Simulation summary

LDA predicts that Bi1 P1 Tl2 (space group I4̄2d) has a cell volume (16 atoms) of 515.3 Å³. r²SCANh predicts that Ca1 Ge1 Li2 Sn1 Te4 (space group Cm) has a cell volume of 512.3 Å³ and a number of formula units Z of 2. HSE06 gives Al1 As2 B1 (space group P4̄m2) a cell volume (Z = 2) of 143.6 Å³. MACE-MPA-0 (machine-learned potential) gives Al1 Bi2 O6 Sc1 (space group P4/mmm) a cell volume of 123.6 Å³, a number of atoms in the cell of 10 and a volume per atom of 12.36 Å³. PBEsol predicts that Al4 Ir1 Ni1 Pt2 (space group Fmm2) has a cell volume of 433.1 Å³ and a number of formula units Z of 4. PBEsol predicts that Hf1 Mo1 O5 (space group I4mm) has a cell volume of 267.0 Å³ and a number of atoms in the cell of 14. LDA gives A15 Mo₃Si (space group Pm3̄n) a cell volume of 113.5 Å³ and a number of formula units Z of 2. PBEsol predicts that Hg1 Mg1 Tl1 Y1 (space group F4̄3m) has a cell volume (Z = 4) of 372.6 Å³. r2SCAN gives B6 O23 Si7 (space group R3) a cell volume (hexagonal axes, Z = 6) of 3078 Å³ and a volume per atom of 14.25 Å³. r2SCAN gives O16 Pt12 Zn1 (space group Fm3̄) a cell volume of 1427 Å³, a number of atoms in the cell of 116 and a volume per atom of 12.30 Å³. r²SCAN+rVV10 predicts that Zn2AuGaTe4 (space group I-42m) has a cell volume (Z = 2) of 460.6 Å³ and a volume per atom of 28.79 Å³. PBEsol predicts that C1 N2 V3 (space group Amm2) has a cell volume of 110.6 Å³ and a number of formula units Z of 2. r2SCAN gives Au2 Gd2 Sn1 (space group P4/mbm) a cell volume of 239.9 Å³ and a number of atoms in the cell of 10. WC predicts that Br6 Ga1 W1 (space group F4̄3m) has a cell volume of 992.4 Å³, a number of atoms in the cell of 32 and a volume per atom of 31.01 Å³. SevenNet-l3i5+D3(BJ) (machine-learned potential) gives Lu1 O3 Sc1 (space group P3m1) a cell volume (5 atoms) of 58.65 Å³. PBEsol predicts that PbCl2-type CaF₂ has a cell volume of 146.6 Å³ and a number of atoms in the cell of 12. r²SCAN+rVV10 gives Bi2 Na3 Y1 (space group P3̄m1) a cell volume of 164.9 Å³, a number of formula units Z of 1 and a volume per atom of 27.49 Å³. PBE gives Cd1 Hg1 S2 (space group Pmn2₁) a cell volume of 212.6 Å³ and a number of formula units Z of 2. PBE predicts that Pr8Mn5C12 (space group C2/m) has a cell volume (Z = 2) of 831.0 Å³. LDA gives Cu1 Ge2 Mn1 Pd1 (space group I4̄m2) a cell volume of 147.4 Å³ and a number of atoms in the cell of 10. r2SCAN predicts that Ge1 In4 Se8 Tl2 (space group P2₁) has a cell volume of 898.2 Å³ and a number of formula units Z of 2. r2SCAN gives Al3 Ca2 Si1 (space group R3̄m) a cell volume (hexagonal axes) of 362.9 Å³, a number of atoms in the cell of 18 and a volume per atom of 20.16 Å³. PBEsol predicts that Ni (space group I4/mmm) has a cell volume (2 atoms) of 20.95 Å³ and a volume per atom of 10.47 Å³. rev-vdW-DF2 predicts that ordered Sn₀.₂₅Ge₀.₇₅Te (space group Pm) has a cell volume of 232.6 Å³ and a number of atoms in the cell of 8.